Simulation summary

Q: What does PBEsol+DMFT give for the cubic intermetallic NbFeIrAl(110) surface (F$\bar{4}$3m) (film thickness 6.4 Å)?
A: The Sommerfeld constant is 14.680 mJ/(mol K²).

Q: What does PBEsol+DMFT give for monoclinic niobium cobalt telluride (NbCo$_{2}$Te$_{3}$) (P2$_{1}$/m)?
A: The Sommerfeld constant is 33.498 mJ/(mol K²).

Task: estimate the PBEsol+DMFT result for SrFe2Se6 (P-31m).
Answer: Sommerfeld constant 56.493 mJ/(mol K²)

Q: What does PBEsol+DMFT give for the (11-20) surface of V2AlN (R-3m) (4.3 Å film)?
A: The Sommerfeld constant is 13.180 mJ/(mol K²).

Q: What does PBEsol+DMFT give for tetragonal intermetallic Hf$_{2}$MoPt (P4/mmm)?
A: The Sommerfeld constant is 6.756 mJ/(mol K²).

Q: What does PBEsol+DMFT give for trigonal TaMoSi$_{3}$C$_{5}$ (P3m1)?
A: The Sommerfeld constant is 5.84 mJ/(mol K²).

Q: What does PBEsol+DMFT give for cubic intermetallic InNiBi (F$\bar{4}$3m)?
A: The Sommerfeld constant is 3.444 mJ/(mol K²).

Task: estimate the PBEsol+DMFT result for FeIr3 (Pm-3m).
Answer: Sommerfeld constant 14.332 mJ/(mol K²)

Q: What does PBEsol+DMFT give for rhombohedral intermetallic Pt$_{3}$Mn$_{4}$ (R3) (at 20 GPa) (remark: not the ground state)?
A: The Sommerfeld constant is 54.999 mJ/(mol K²).

Task: estimate the PBEsol+DMFT result for orthorhombic iron gallium germanide (Fe$_{3}$GaGe$_{2}$) (Cmmm).
Answer: Sommerfeld constant 131.10 mJ/(mol K²)

Task: estimate the PBEsol+DMFT result for rhombohedral intermetallic Ba$_{2}$NiZn (R3m).
Answer: Sommerfeld constant 5.112 mJ/(mol K²)

Q: What does PBEsol+DMFT give for the hexagonal intermetallic Mg$_{2}$FeGa$_{3}$(10$\bar{1}$0) surface (P6$_{3}$/mmc) (film thickness 9.0 Å)?
A: The Sommerfeld constant is 27.360 mJ/(mol K²).

Q: What does PBEsol+DMFT give for rhombohedral lanthanum iron silicide (LaFeSi$_{2}$) (R$\bar{3}$m)?
A: The Sommerfeld constant is 11.340 mJ/(mol K²).

Q: What does PBEsol+DMFT give for tetragonal intermetallic Mo$_{3}$Al$_{4}$ (I4/mmm)?
A: The Sommerfeld constant is 12.635 mJ/(mol K²).

Q: What does PBEsol+DMFT give for TaNb3As4 (C2)?
A: The Sommerfeld constant is 0.824 mJ/(mol K²).

Q: What does PBEsol+DMFT give for orthorhombic Hf$_{2}$TiCoV$_{4}$Ge$_{4}$ (Amm2)?
A: The Sommerfeld constant is 18.66 mJ/(mol K²).